Computed values

MnIn2Se2S2 in C2
functional: r²SCAN+rVV10
phonon contribution to the Helmholtz free energy (T = 50 K): 30 meV per atom
phonon contribution to the Helmholtz free energy (T = 100 K): 25 meV per atom
phonon contribution to the Helmholtz free energy (T = 298 K): -29 meV per atom
phonon contribution to the Helmholtz free energy (T = 600 K): -171 meV per atom
phonon contribution to the Helmholtz free energy (T = 1000 K): -418 meV per atom

Mg2FeRuO6 in R3
functional: r²SCAN+U
phonon contribution to the Helmholtz free energy (T = 50 K): 72 meV per atom
phonon contribution to the Helmholtz free energy (T = 100 K): 71 meV per atom
phonon contribution to the Helmholtz free energy (T = 200 K): 66 meV per atom
phonon contribution to the Helmholtz free energy (T = 298 K): 53 meV per atom
phonon contribution to the Helmholtz free energy (T = 600 K): -21 meV per atom
phonon contribution to the Helmholtz free energy (T = 1000 K): -173 meV per atom

Al2Ge2O7 in C2/c
functional: DFT-r2SCAN
phonon contribution to the Helmholtz free energy (T = 50 K): 86 meV per atom
phonon contribution to the Helmholtz free energy (T = 100 K): 85 meV per atom
phonon contribution to the Helmholtz free energy (T = 200 K): 79 meV per atom
phonon contribution to the Helmholtz free energy (T = 298 K): 66 meV per atom
phonon contribution to the Helmholtz free energy (T = 600 K): -4 meV per atom
phonon contribution to the Helmholtz free energy (T = 1000 K): -150 meV per atom

KYBeF6 in P21/m
functional: DFT-r2SCAN
phonon contribution to the Helmholtz free energy (T = 50 K): 58 meV per atom
phonon contribution to the Helmholtz free energy (T = 100 K): 55 meV per atom
phonon contribution to the Helmholtz free energy (T = 200 K): 43 meV per atom
phonon contribution to the Helmholtz free energy (T = 298 K): 23 meV per atom
phonon contribution to the Helmholtz free energy (T = 600 K): -78 meV per atom
phonon contribution to the Helmholtz free energy (T = 1000 K): -268 meV per atom

C12H18BaN8O10 in C2
functional: r²SCAN+rVV10
phonon contribution to the Helmholtz free energy (T = 50 K): 199 meV per atom
phonon contribution to the Helmholtz free energy (T = 100 K): 198 meV per atom
phonon contribution to the Helmholtz free energy (T = 200 K): 191 meV per atom
phonon contribution to the Helmholtz free energy (T = 298 K): 181 meV per atom
phonon contribution to the Helmholtz free energy (T = 600 K): 130 meV per atom
phonon contribution to the Helmholtz free energy (T = 1000 K): 24 meV per atom

alpha-Sn in Fd-3m
functional: DFT-r2SCAN
phonon contribution to the Helmholtz free energy (T = 50 K): 21 meV per atom
phonon contribution to the Helmholtz free energy (T = 100 K): 14 meV per atom
phonon contribution to the Helmholtz free energy (T = 200 K): -14 meV per atom
phonon contribution to the Helmholtz free energy (T = 298 K): -53 meV per atom
phonon contribution to the Helmholtz free energy (T = 600 K): -217 meV per atom
phonon contribution to the Helmholtz free energy (T = 1000 K): -494 meV per atom

LaAlO3 in Imma
functional: DFT-r2SCAN
phonon contribution to the Helmholtz free energy (T = 50 K): 69 meV per atom
phonon contribution to the Helmholtz free energy (T = 100 K): 68 meV per atom
phonon contribution to the Helmholtz free energy (T = 200 K): 60 meV per atom
phonon contribution to the Helmholtz free energy (T = 298 K): 45 meV per atom
phonon contribution to the Helmholtz free energy (T = 600 K): -36 meV per atom
phonon contribution to the Helmholtz free energy (T = 1000 K): -200 meV per atom

Y5Pt2O12 in C2/m
functional: DFT-r2SCAN
phonon contribution to the Helmholtz free energy (T = 50 K): 64 meV per atom
phonon contribution to the Helmholtz free energy (T = 100 K): 62 meV per atom
phonon contribution to the Helmholtz free energy (T = 200 K): 54 meV per atom
phonon contribution to the Helmholtz free energy (T = 298 K): 37 meV per atom
phonon contribution to the Helmholtz free energy (T = 600 K): -49 meV per atom
phonon contribution to the Helmholtz free energy (T = 1000 K): -219 meV per atom

Cu2HgO4 in I41/a
functional: DFT-r2SCAN
phonon contribution to the Helmholtz free energy (T = 50 K): 64 meV per atom
phonon contribution to the Helmholtz free energy (T = 100 K): 61 meV per atom
phonon contribution to the Helmholtz free energy (T = 200 K): 50 meV per atom
phonon contribution to the Helmholtz free energy (T = 298 K): 32 meV per atom
phonon contribution to the Helmholtz free energy (T = 600 K): -61 meV per atom
phonon contribution to the Helmholtz free energy (T = 1000 K): -240 meV per atom

Ba2RhNbO6 in Fm-3m
functional: DFT-r2SCAN
phonon contribution to the Helmholtz free energy (T = 50 K): 59 meV per atom
phonon contribution to the Helmholtz free energy (T = 100 K): 58 meV per atom
phonon contribution to the Helmholtz free energy (T = 200 K): 47 meV per atom
phonon contribution to the Helmholtz free energy (T = 298 K): 29 meV per atom
phonon contribution to the Helmholtz free energy (T = 600 K): -64 meV per atom
phonon contribution to the Helmholtz free energy (T = 1000 K): -245 meV per atom

RbInP2O7 in P21/c
functional: DFT-r2SCAN
phonon contribution to the Helmholtz free energy (T = 50 K): 86 meV per atom
phonon contribution to the Helmholtz free energy (T = 100 K): 84 meV per atom
phonon contribution to the Helmholtz free energy (T = 200 K): 73 meV per atom
phonon contribution to the Helmholtz free energy (T = 298 K): 56 meV per atom
phonon contribution to the Helmholtz free energy (T = 600 K): -30 meV per atom
phonon contribution to the Helmholtz free energy (T = 1000 K): -194 meV per atom

NiN2Se2 in C2/m
functional: r²SCAN+rVV10
phonon contribution to the Helmholtz free energy (T = 50 K): 55 meV per atom
phonon contribution to the Helmholtz free energy (T = 100 K): 50 meV per atom
phonon contribution to the Helmholtz free energy (T = 200 K): 28 meV per atom
phonon contribution to the Helmholtz free energy (T = 600 K): -142 meV per atom
phonon contribution to the Helmholtz free energy (T = 1000 K): -381 meV per atom

CaMgGeO4 in Pnma
functional: DFT-r2SCAN
phonon contribution to the Helmholtz free energy (T = 50 K): 70 meV per atom
phonon contribution to the Helmholtz free energy (T = 100 K): 69 meV per atom
phonon contribution to the Helmholtz free energy (T = 200 K): 62 meV per atom
phonon contribution to the Helmholtz free energy (T = 298 K): 48 meV per atom
phonon contribution to the Helmholtz free energy (T = 600 K): -32 meV per atom
phonon contribution to the Helmholtz free energy (T = 1000 K): -193 meV per atom

D019 LaAl3
functional: DFT-r2SCAN
phonon contribution to the Helmholtz free energy (T = 50 K): 37 meV per atom
phonon contribution to the Helmholtz free energy (T = 100 K): 35 meV per atom
phonon contribution to the Helmholtz free energy (T = 200 K): 20 meV per atom
phonon contribution to the Helmholtz free energy (T = 298 K): -5 meV per atom
phonon contribution to the Helmholtz free energy (T = 600 K): -124 meV per atom
phonon contribution to the Helmholtz free energy (T = 1000 K): -341 meV per atom

BaCoOsO6 in P312
functional: r²SCAN+U
phonon contribution to the Helmholtz free energy (T = 50 K): 70 meV per atom
phonon contribution to the Helmholtz free energy (T = 100 K): 68 meV per atom
phonon contribution to the Helmholtz free energy (T = 200 K): 57 meV per atom
phonon contribution to the Helmholtz free energy (T = 298 K): 40 meV per atom
phonon contribution to the Helmholtz free energy (T = 600 K): -48 meV per atom
phonon contribution to the Helmholtz free energy (T = 1000 K): -219 meV per atom

ScV2O6 in Cm
functional: r²SCAN+U
phonon contribution to the Helmholtz free energy (T = 50 K): 74 meV per atom
phonon contribution to the Helmholtz free energy (T = 100 K): 73 meV per atom
phonon contribution to the Helmholtz free energy (T = 200 K): 64 meV per atom
phonon contribution to the Helmholtz free energy (T = 298 K): 49 meV per atom
phonon contribution to the Helmholtz free energy (T = 600 K): -33 meV per atom
phonon contribution to the Helmholtz free energy (T = 1000 K): -195 meV per atom

K2Cu3P4O12F4 in P21/c
functional: DFT-r2SCAN
phonon contribution to the Helmholtz free energy (T = 50 K): 81 meV per atom
phonon contribution to the Helmholtz free energy (T = 100 K): 79 meV per atom
phonon contribution to the Helmholtz free energy (T = 200 K): 68 meV per atom
phonon contribution to the Helmholtz free energy (T = 298 K): 50 meV per atom
phonon contribution to the Helmholtz free energy (T = 600 K): -38 meV per atom
phonon contribution to the Helmholtz free energy (T = 1000 K): -206 meV per atom

MgCo2SbO6 in R3
functional: r²SCAN+U
phonon contribution to the Helmholtz free energy (T = 50 K): 74 meV per atom
phonon contribution to the Helmholtz free energy (T = 100 K): 73 meV per atom
phonon contribution to the Helmholtz free energy (T = 200 K): 67 meV per atom
phonon contribution to the Helmholtz free energy (T = 298 K): 55 meV per atom
phonon contribution to the Helmholtz free energy (T = 600 K): -19 meV per atom
phonon contribution to the Helmholtz free energy (T = 1000 K): -170 meV per atom

Sr2CaBN3 in P4/mmm
functional: DFT-r2SCAN
phonon contribution to the Helmholtz free energy (T = 50 K): 66 meV per atom
phonon contribution to the Helmholtz free energy (T = 100 K): 64 meV per atom
phonon contribution to the Helmholtz free energy (T = 200 K): 51 meV per atom
phonon contribution to the Helmholtz free energy (T = 298 K): 30 meV per atom
phonon contribution to the Helmholtz free energy (T = 600 K): -72 meV per atom
phonon contribution to the Helmholtz free energy (T = 1000 K): -262 meV per atom

FePd5 in Cmmm
functional: DFT-r2SCAN
phonon contribution to the Helmholtz free energy (T = 50 K): 27 meV per atom
phonon contribution to the Helmholtz free energy (T = 100 K): 23 meV per atom
phonon contribution to the Helmholtz free energy (T = 200 K): 3 meV per atom
phonon contribution to the Helmholtz free energy (T = 298 K): -29 meV per atom
phonon contribution to the Helmholtz free energy (T = 600 K): -169 meV per atom
phonon contribution to the Helmholtz free energy (T = 1000 K): -415 meV per atom

CoMn4O8 in C2/m
functional: r²SCAN+U
phonon contribution to the Helmholtz free energy (T = 50 K): 75 meV per atom
phonon contribution to the Helmholtz free energy (T = 100 K): 74 meV per atom
phonon contribution to the Helmholtz free energy (T = 200 K): 68 meV per atom
phonon contribution to the Helmholtz free energy (T = 298 K): 56 meV per atom
phonon contribution to the Helmholtz free energy (T = 600 K): -17 meV per atom
phonon contribution to the Helmholtz free energy (T = 1000 K): -167 meV per atom

LaBiO3 in R3c
functional: DFT-r2SCAN
phonon contribution to the Helmholtz free energy (T = 50 K): 45 meV per atom
phonon contribution to the Helmholtz free energy (T = 100 K): 41 meV per atom
phonon contribution to the Helmholtz free energy (T = 200 K): 25 meV per atom
phonon contribution to the Helmholtz free energy (T = 298 K): 0.0 meV per atom
phonon contribution to the Helmholtz free energy (T = 600 K): -117 meV per atom
phonon contribution to the Helmholtz free energy (T = 1000 K): -331 meV per atom

CoV3O8 in P1
functional: r²SCAN+U
phonon contribution to the Helmholtz free energy (T = 50 K): 73 meV per atom
phonon contribution to the Helmholtz free energy (T = 100 K): 72 meV per atom
phonon contribution to the Helmholtz free energy (T = 200 K): 65 meV per atom
phonon contribution to the Helmholtz free energy (T = 298 K): 51 meV per atom
phonon contribution to the Helmholtz free energy (T = 600 K): -28 meV per atom
phonon contribution to the Helmholtz free energy (T = 1000 K): -187 meV per atom

Ba3SrCa2W2O12 in P1
functional: DFT-r2SCAN
phonon contribution to the Helmholtz free energy (T = 50 K): 55 meV per atom
phonon contribution to the Helmholtz free energy (T = 100 K): 53 meV per atom
phonon contribution to the Helmholtz free energy (T = 200 K): 39 meV per atom
phonon contribution to the Helmholtz free energy (T = 298 K): 17 meV per atom
phonon contribution to the Helmholtz free energy (T = 600 K): -88 meV per atom
phonon contribution to the Helmholtz free energy (T = 1000 K): -284 meV per atom

Sc4InN3 in P63/mmc
functional: DFT-r2SCAN
phonon contribution to the Helmholtz free energy (T = 50 K): 60 meV per atom
phonon contribution to the Helmholtz free energy (T = 100 K): 59 meV per atom
phonon contribution to the Helmholtz free energy (T = 200 K): 50 meV per atom
phonon contribution to the Helmholtz free energy (T = 298 K): 34 meV per atom
phonon contribution to the Helmholtz free energy (T = 600 K): -55 meV per atom
phonon contribution to the Helmholtz free energy (T = 1000 K): -228 meV per atom